Simulation summary

Crystal & Symmetry & Method & Result \\
\hline
WMg₂AgO₆ & P2₁/c & r²SCAN & electric field gradient Vzz at W 22.7 ×10²¹ V/m²; EFG asymmetry parameter η at the W site 0.54 \\
BiY₄PTe₂ & P2/m & r²SCAN+rVV10 & electric field gradient Vzz at Bi 2.69 ×10²¹ V/m²; EFG asymmetry parameter η at the Bi site 0.34; magnitude of e²qQ/h at the Bi site 27.4 MHz; position of the highest-frequency peak in the bismuth NQR spectrum 4.53 MHz; electric field gradient Vzz at P -0.59 ×10²¹ V/m²; EFG asymmetry parameter η at the P site 0.29 \\
Cu₂Ti₃Sc & P4mm & r²SCAN & electric field gradient Vzz at Sc -3.31 ×10²¹ V/m²; EFG asymmetry parameter η at the Sc site 0.00; magnitude of e²qQ/h at the Sc site 17.6 MHz; position of the highest-frequency peak in the scandium NQR spectrum 3.77 MHz \\
Ba2CuSi & Amm2 & r²SCAN & electric field gradient Vzz at Cu -6.84 ×10²¹ V/m²; EFG asymmetry parameter η at the Cu site 0.16; magnitude of e²qQ/h at the Cu site 36.4 MHz; position of the highest-frequency peak in the copper NQR spectrum 18.3 MHz; electric field gradient Vzz at Si -2.47 ×10²¹ V/m²; EFG asymmetry parameter η at the Si site 0.62 \\
Pd₃NiNa₄O₈ & C2/m & r²SCAN+U & electric field gradient Vzz at Ni 10.8 ×10²¹ V/m²; EFG asymmetry parameter η at the Ni site 0.13; magnitude of e²qQ/h at the Ni site 42.1 MHz; position of the highest-frequency peak in the nickel NQR spectrum 21.1 MHz \\
Mo₂WSe₂S₄ & P3m1 & r²SCAN+rVV10 & electric field gradient Vzz at W -18.4 ×10²¹ V/m²; EFG asymmetry parameter η at the W site 0.00 \\
InRuLa₂ & Cmcm & r²SCAN & electric field gradient Vzz at La -6.42 ×10²¹ V/m²; EFG asymmetry parameter η at the La site 0.22; magnitude of e²qQ/h at the La site 32.0 MHz; position of the highest-frequency peak in the lanthanum NQR spectrum 6.82 MHz; electric field gradient Vzz at Ru -15.2 ×10²¹ V/m²; EFG asymmetry parameter η at the Ru site 0.14 \\
CaPt2In2 & P21/m & r²SCAN & electric field gradient Vzz at Ca 3.81 ×10²¹ V/m²; EFG asymmetry parameter η at the Ca site 0.38; magnitude of e²qQ/h at the Ca site 3.76 MHz; position of the highest-frequency peak in the calcium NQR spectrum 0.794 MHz \\
SrVAs₂O₈ & C2/m & r²SCAN+U & electric field gradient Vzz at Sr -8.80 ×10²¹ V/m²; EFG asymmetry parameter η at the Sr site 0.37; magnitude of e²qQ/h at the Sr site 64.9 MHz; position of the highest-frequency peak in the strontium NQR spectrum 10.7 MHz; electric field gradient Vzz at V -7.19 ×10²¹ V/m²; EFG asymmetry parameter η at the V site 0.69 \\
BaLa3Cr3TiO12 & Pmmm & r²SCAN+U & electric field gradient Vzz at Ba -3.33 ×10²¹ V/m²; EFG asymmetry parameter η at the Ba site 0.45; magnitude of e²qQ/h at the Ba site 19.0 MHz; position of the highest-frequency peak in the barium NQR spectrum 9.83 MHz; electric field gradient Vzz at Ti -1.54 ×10²¹ V/m²; EFG asymmetry parameter η at the Ti site 0.41 \\
CuRuSr₂N & P4/mmm & r²SCAN & electric field gradient Vzz at N -5.75 ×10²¹ V/m²; EFG asymmetry parameter η at the N site 0.00; magnitude of e²qQ/h at the N site 2.84 MHz; position of the highest-frequency peak in the nitrogen NQR spectrum 2.13 MHz \\
Pb₂Cs₂TeS₂ & C2/m & r²SCAN+rVV10 & electric field gradient Vzz at Cs 7.02 ×10²¹ V/m²; EFG asymmetry parameter η at the Cs site 0.23; magnitude of e²qQ/h at the Cs site 0.582 MHz; position of the highest-frequency peak in the cesium NQR spectrum 0.124 MHz; electric field gradient Vzz at Pb 27.8 ×10²¹ V/m²; EFG asymmetry parameter η at the Pb site 0.81 \\
Ga₆FeY₄Ge₆ & Im3̄m & r²SCAN & electric field gradient Vzz at Y 3.19 ×10²¹ V/m²; EFG asymmetry parameter η at the Y site 0.00; electric field gradient Vzz at Fe 0.00 ×10²¹ V/m²; electric field gradient Vzz at Ga 5.90 ×10²¹ V/m²; EFG asymmetry parameter η at the Ga site 0.00; magnitude of e²qQ/h at the Ga site 24.4 MHz \\
A-site-ordered spinel Cr₄InLiS₈ & - & r²SCAN & electric field gradient Vzz at Li 0.00 ×10²¹ V/m²; electric field gradient Vzz at In 0.00 ×10²¹ V/m²; electric field gradient Vzz at Cr -1.18 ×10²¹ V/m²; EFG asymmetry parameter η at the Cr site 0.00; magnitude of e²qQ/h at the Cr site 4.30 MHz; position of the highest-frequency peak in the chromium NQR spectrum 2.15 MHz \\
SnAu₂Pd₈ & C2/m & r²SCAN & electric field gradient Vzz at Sn 2.85 ×10²¹ V/m²; EFG asymmetry parameter η at the Sn site 0.38 \\
ZrAgAl & Pnma & r²SCAN & electric field gradient Vzz at Zr -4.22 ×10²¹ V/m²; EFG asymmetry parameter η at the Zr site 0.04; magnitude of e²qQ/h at the Zr site 18.0 MHz; position of the highest-frequency peak in the zirconium NQR spectrum 5.38 MHz; electric field gradient Vzz at Ag -5.47 ×10²¹ V/m²; EFG asymmetry parameter η at the Ag site 0.21 \\
scandium monoselenide (ScSe) & P6₃/mmc & r²SCAN & electric field gradient Vzz at Sc -2.96 ×10²¹ V/m²; EFG asymmetry parameter η at the Sc site 0.00; magnitude of e²qQ/h at the Sc site 15.7 MHz; position of the highest-frequency peak in the scandium NQR spectrum 3.37 MHz; electric field gradient Vzz at Se 3.21 ×10²¹ V/m²; EFG asymmetry parameter η at the Se site 0.00 \\
FrCeSe2 & R-3m & r²SCAN+rVV10 & electric field gradient Vzz at Fr -32.6 ×10²¹ V/m²; EFG asymmetry parameter η at the Fr site 0.00; electric field gradient Vzz at Se 0.51 ×10²¹ V/m²; EFG asymmetry parameter η at the Se site 0.03 \\
CuSnSbSe3 & P21/m & r²SCAN+rVV10 & electric field gradient Vzz at Cu -1.16 ×10²¹ V/m²; EFG asymmetry parameter η at the Cu site 0.05; magnitude of e²qQ/h at the Cu site 6.18 MHz; position of the highest-frequency peak in the copper NQR spectrum 3.09 MHz; electric field gradient Vzz at Sn 4.09 ×10²¹ V/m²; EFG asymmetry parameter η at the Sn site 0.02 \\
ordered Cd₀.₅Zn₀.₅O & P2₁ & r²SCAN & electric field gradient Vzz at Cd -8.10 ×10²¹ V/m²; EFG asymmetry parameter η at the Cd site 0.96; electric field gradient Vzz at Zn 4.04 ×10²¹ V/m²; EFG asymmetry parameter η at the Zn site 0.87; magnitude of e²qQ/h at the Zn site 11.9 MHz; position of the highest-frequency peak in the zinc NQR spectrum 3.22 MHz \\
K2TlPuBr6 & P21/c & r²SCAN+U & electric field gradient Vzz at K 0.96 ×10²¹ V/m²; EFG asymmetry parameter η at the K site 0.77; magnitude of e²qQ/h at the K site 1.40 MHz; position of the highest-frequency peak in the potassium NQR spectrum 0.769 MHz; electric field gradient Vzz at Tl -3.61 ×10²¹ V/m²; EFG asymmetry parameter η at the Tl site 0.36 \\
Fe3Pt & R-3m & r²SCAN & electric field gradient Vzz at Fe 2.35 ×10²¹ V/m²; EFG asymmetry parameter η at the Fe site 0.71 \\
Ga₂NiCl₈ & C2/c & r²SCAN+U+rVV10 & electric field gradient Vzz at Ni -1.11 ×10²¹ V/m²; EFG asymmetry parameter η at the Ni site 0.02; magnitude of e²qQ/h at the Ni site 4.36 MHz; position of the highest-frequency peak in the nickel NQR spectrum 2.18 MHz; electric field gradient Vzz at Ga -4.98 ×10²¹ V/m²; EFG asymmetry parameter η at the Ga site 0.67 \\
Fr3Rh2H9 & P63/mmc & r²SCAN & electric field gradient Vzz at Rh -5.81 ×10²¹ V/m²; EFG asymmetry parameter η at the Rh site 0.00 \\